At the r2SCAN meta-GGA level, Ti3WC3N in Pm-3m shows a calculated E_gap of 0.00 eV. At the r2SCAN meta-GGA level, monoclinic Pt2Pd3Sc4 in C2/m, No. 12 shows a calculated E_gap of 0.00 eV. Experiment gives unstrained NiAl (CsCl structure, Pm-3m) a band gap of 0 eV (metallic, no gap). According to WC, B2 NiAl in Pm-3m (+2.25% shear strain between [001] and [110]) has a calculated E_gap of 0.00 eV. According to HSE06 hybrid DFT, tetragonal MnBa2F6 in I4/mmm, No. 139 has a calculated E_gap of 5.14 eV. At the HSE12 level, tetragonal CdTaHf in P4/nmm, No. 129 (in the unit cell of HfTaAg) shows a calculated E_gap of 0.00 eV. According to r2SCAN+rVV10, CsYMnSe3 in Cmcm has a calculated E_gap of 2.11 eV. At the r2SCAN meta-GGA level, tetragonal Cu6HfSi2 in P4/mmm, No. 123 shows a calculated E_gap of 0.00 eV. At the LC-ωPBE level, γ-germanium nitride (at the r²SCAN equilibrium geometry) shows a calculated E_gap of 8.50 eV. When GaN (phase not stated) is measured, the band gap is 3.4 eV (direct, approximate). At the DD-r2SCANH level, tetragonal gallium nitride in P42/mnm, No. 136 shows a calculated E_gap of 3.71 eV. According to r2SCAN+rVV10, monoclinic PaSc2Tl2S6 in C2/m, No. 12 has a calculated E_gap of 0.33 eV. At the HSE06 hybrid DFT level, monoclinic PuB4O8 in C2/c, No. 15 shows a calculated E_gap of 2.98 eV. According to DD-r2SCANH, orthorhombic CdCu2SiTe2S2 in Fmm2, No. 42 has a calculated E_gap of 1.30 eV. According to HSE06 hybrid DFT, NbCu4 in I4/m has a calculated E_gap of 0.00 eV. According to HSE06 hybrid DFT, monoclinic Sr4RaSe5 in C2/m, No. 12 has a calculated E_gap of 3.02 eV. At the DFT-LDA level, tetragonal In2CuSbSe2 in I-4m2, No. 119 shows a calculated E_gap of 0.00 eV. At the HSE06 hybrid DFT level, hexagonal V3RbF9 in P6/mmm, No. 191 shows a calculated E_gap of 0.00 eV. According to r2SCAN+SOC, rhombohedral In2NAs in R3m, No. 160 has a calculated E_gap of 0.00 eV. According to r2SCAN meta-GGA, rhombohedral Rb2CsPF6 in R3, No. 146 has a calculated E_gap of 5.18 eV. As measured, CdS (F-43m) has a band gap of 2.42 eV (sphalerite, 298 K). At the HSE06 hybrid DFT level, zinc-blende cadmium sulphide in F-43m, No. 216 shows a calculated E_gap of 2.11 eV. At the HSE06 hybrid DFT level, rhombohedral AlScZn2SeS4 in R3m, No. 160 shows a calculated E_gap of 2.09 eV. At the r2SCAN+U level, monoclinic MnNiGd2Ca2O8 in Cm, No. 8 shows a calculated E_gap of 1.84 eV. At the HSE06 with spin-orbit coupling level, Hg3Bi4Sb2 in P-1 shows a calculated E_gap of 0.00 eV. At the G0W0 with spin-orbit coupling level, monoclinic Cd2YCsTe4 in C2/m, No. 12 shows a calculated E_gap of 2.73 eV. At the HSE06 hybrid DFT level, monoclinic C18H11F in P21, No. 4 shows a calculated E_gap of 2.29 eV.